Computed values

Calculations on Fm-3m CaS(100) on I4/mmm SrO2(001) with r2SCAN+rVV10 with HSE06 band edges yield a band offset VBM(CaS) − VBM(SrO₂) of 0.917 eV and a band offset CBM(CaS) − CBM(SrO₂) of -0.392 eV.
Calculations on a Zn₂MnTa₂O₈(001) slab (space group C2/c, no. 15) with HSE06, as a correction to r2SCAN+rVV10 yield a surface ionization energy I from DFT-HSE06 of 6.67 eV and a surface HSE06 electron affinity of 2.71 eV.